DFT results

Crystal	Theory	Product of the electron mobility and the 3/2 power of the relative DOS effective mass [cm2/V·s]	c-axis electron mobility (tetragonal, trigonal or hexagonal) [cm2/V·s]
rocksaline MgMoN2	PBEsol, with HSE06's band energies	770	0.0